First-principles data

| Formula | Space group | System | Functional | Result |
|---|---|---|---|---|
| CaHf2Se4 | P2/m | - | r2SCAN+rVV10 | lowest of the three principal plasma energies 1.88 eV; solar absorptance of a flat surface 59 %; plasmonic FOM (−Re ε/Im ε) at 633 nm 0.00; R(633 nm) 16 %; T_vis (daylight, 200 nm thick film) 7 %; reflectivity difference ΔR between polarisations at λ = 633 nm 22 points |
| AgBr8 | C2/m | - | r²SCAN | lowest of the three principal plasma energies 0.43 eV; solar absorptance of a flat surface 69 %; plasmonic FOM (−Re ε/Im ε) at 633 nm 0.00; R(633 nm) 33 %; T_vis (daylight, 10 nm thick film) 35 % |
| Sr2NbO4 | P4/mmm | wavelength: 633, thickness: 10 | r2SCAN+rVV10 | lowest of the three principal plasma energies 0.30 eV; middle principal plasma frequency normalised by the highest 1; photon-energy span of the optically clear window above the lowest-lying plasmon mode 2.42 eV; R(633 nm) 34 %; plasmonic FOM (−Re ε/Im ε) at 633 nm 0.00; perceptual lightness L* 25 |
| BaHg2Sn2 | I4/mmm | wavelength: 800, thickness: 10 | GGA-PBEsol | lowest of the three principal plasma energies 3.76 eV; middle principal plasma frequency normalised by the highest 1; R(800 nm) 57 %; plasmonic FOM (−Re ε/Im ε) at 800 nm 0.00; perceptual lightness L* 82; redness (a*) -1 |
| Sc2Rh4IrP2 | P4/mmm | wavelength: 450, thickness: 10 | GGA-PBEsol | lowest of the three principal plasma energies 3.58 eV; R(450 nm) 56 %; plasmonic FOM (−Re ε/Im ε) at 450 nm 0.26; perceptual lightness L* 81; redness (a*) 2; b* (yellowness/blueness) 2 |
| CaNi2As2 | I4/mmm | wavelength: 520, thickness: 10 | r²SCAN | lowest of the three principal plasma energies 4.35 eV; photon-energy span of the optically clear window above the lowest-lying plasmon mode 0.00 eV; R(520 nm) 52 %; plasmonic FOM (−Re ε/Im ε) at 520 nm 0.21; perceptual lightness L* 76; redness (a*) -8 |
| CaGeSi | I4_1md | wavelength: 300, thickness: 10 | GGA-PBEsol | lowest of the three principal plasma energies 3.15 eV; R(300 nm) 54 %; plasmonic FOM (−Re ε/Im ε) at 300 nm 0.47; perceptual lightness L* 73; redness (a*) 7; b* (yellowness/blueness) -1 |
| CaCu4P2 | R-3m | - | r2SCAN+rVV10 | lowest of the three principal plasma energies 2.88 eV; solar absorptance of a flat surface 56 %; plasmonic FOM (−Re ε/Im ε) at 633 nm 0.00; R(633 nm) 46 % |
| Ba3N4 | Immm | - | r2SCAN+rVV10 | lowest of the three principal plasma energies 2.20 eV; solar absorptance of a flat surface 57 %; plasmonic FOM (−Re ε/Im ε) at 633 nm 0.11; R(633 nm) 28 %; T_vis (daylight, 10 nm thick film) 75 %; reflectivity difference ΔR between polarisations at λ = 633 nm 9 points |
| BaCd4As3 | R-3m | wavelength: 1550, thickness: 10 | r²SCAN | lowest of the three principal plasma energies 1.31 eV; middle principal plasma frequency normalised by the highest 1; photon-energy span of the optically clear window above the lowest-lying plasmon mode 0.00 eV; R(1550 nm) 70 %; plasmonic FOM (−Re ε/Im ε) at 1550 nm 1.13; perceptual lightness L* 67 |
| TlPd2Te2 | I4/mmm | wavelength: 633, thickness: 10 | GGA-PBE | lowest of the three principal plasma energies 4.08 eV; photon-energy span of the optically clear window above the lowest-lying plasmon mode 0.00 eV; R(633 nm) 30 %; plasmonic FOM (−Re ε/Im ε) at 633 nm 0.00; perceptual lightness L* 66; redness (a*) 0.00 |
| Li15Cu8Al6 | R-3m | - | r²SCAN | lowest of the three principal plasma energies 4.43 eV; solar absorptance of a flat surface 18 %; plasmonic FOM (−Re ε/Im ε) at 633 nm 3.41; R(633 nm) 87 %; T_vis (daylight, 10 nm thick film) 56 %; reflectivity difference ΔR between polarisations at λ = 633 nm 5 points |
| CaMg4Hg | Cmmm | wavelength: 300, thickness: 10 | GGA-PBEsol | lowest of the three principal plasma energies 5.85 eV; R(300 nm) 72 %; plasmonic FOM (−Re ε/Im ε) at 300 nm 2.18; perceptual lightness L* 92; redness (a*) 1; b* (yellowness/blueness) 1 |
| Y5S7 | C2/m | - | r²SCAN | lowest of the three principal plasma energies 0.95 eV; solar absorptance of a flat surface 77 %; plasmonic FOM (−Re ε/Im ε) at 633 nm 0.00; R(633 nm) 13 %; T_vis (daylight, 10 nm thick film) 89 %; reflectivity difference ΔR between polarisations at λ = 633 nm 7 points |
| LuIr2Be2 | I4/mmm | wavelength: 633, thickness: 10 | GGA-PBEsol | lowest of the three principal plasma energies 4.21 eV; middle principal plasma frequency normalised by the highest 0.88; R(633 nm) 60 %; plasmonic FOM (−Re ε/Im ε) at 633 nm 0.00; perceptual lightness L* 82; redness (a*) -2 |
| Li4H3 | P-3m1 | - | r²SCAN | lowest of the three principal plasma energies 0.61 eV; solar absorptance of a flat surface 55 %; plasmonic FOM (−Re ε/Im ε) at 633 nm 0.00; R(633 nm) 52 %; T_vis (daylight, 10 nm thick film) 96 % |